Simulation summary

| compound | space group | system | theory | remark | result |
|---|---|---|---|---|---|
| Ba2Pt2InSn3 | Cm | - | r2SCAN meta-GGA | metallic, and in good metals electrons carry most of the heat | K/μ 2.36; longitudinal acoustic velocity 3.23 km/s; S-wave velocity VS 1.68 km/s; mean sound speed 1.88 km/s; Debye temperature 186 K; amorphous limit of the lattice thermal conductivity 0.40 W/mK |
| Cu3Nb2O8 | P-1 | - | r2SCAN+U | - | compression modulus 121 GPa |
| intermetallic VRh3 | Pm-3m, no. 221 | +1.5% strain along [111], no Poisson relaxation | GGA-PBEsol | - | DOS near EF (about ±0.2 eV) 0.599 states/eV per atom; average band velocity magnitude at EF 4.820 10⁵ m/s; strain energy 5.201 meV atom⁻¹; uniaxial stress (tension positive) 8.205 GPa |
| Ba3SiO5(110) on ZnO(11-20) | - | - | r2SCAN+rVV10 with HSE06 band edges | - | Ev(Ba3SiO5) - Ev(ZnO) 0.412 eV; Ec(Ba3SiO5) - Ec(ZnO) 2.83 eV |